Task: estimate the PBE result for gamma′-trinickel aluminide (Pm-3m).
Answer: net moment 0.74 μB per formula unit

Task: estimate the r²SCAN+rVV10 result for Ba<sub>2</sub>Zn<sub>2</sub>As<sub>2</sub>O (P-4m2).
Answer: net moment 0.00 μB per formula unit

Q: What does MVS give for Fe3Cu (P63/mmc) (remark: another spin order may be lower)?
A: The net moment is 8.54 μB per formula unit.

Q: What does r²SCAN+rVV10 give for LiFe<sub>2</sub>Cl<sub>6</sub> (Fdd2)?
A: The net moment is 0.00 μB per formula unit.

Q: What does r2SCAN give for GeSi<sub>2</sub>H<sub>4</sub> (P2<sub>1</sub>/c)?
A: The net moment is 0.00 μB per formula unit.

Task: estimate the r²SCAN+rVV10 result for cryolite-type sodium hexafluorochromate(III) (remark: the magnetic order is undecided).
Answer: net moment 3.0 μB per formula unit

Q: What does r²SCAN+rVV10 give for TlBiSe<sub>2</sub> (thallium bismuth selenide) (P4/mmm)?
A: The net moment is 0.00 μB per formula unit.

Task: estimate the r2SCAN result for CaFeRhC<sub>2</sub> (I-4m2).
Answer: net moment 0.00 μB per formula unit

Q: What does r2SCAN give for LiBC<sub>3</sub> (Cm)?
A: The net moment is 0.00 μB per formula unit.

Q: What does r2SCAN give for CaZn<sub>2</sub>O<sub>3</sub> (Cmc2<sub>1</sub>)?
A: The net moment is 0.00 μB per formula unit.

Q: What does r²SCAN+rVV10 give for BeNiF<sub>6</sub> (P2<sub>1</sub>/c)?
A: The net moment is 0.00 μB per formula unit.

Task: estimate the r2SCAN result for Rb<sub>2</sub>NaRuBr<sub>6</sub> (P-3m1).
Answer: net moment 0.00 μB per formula unit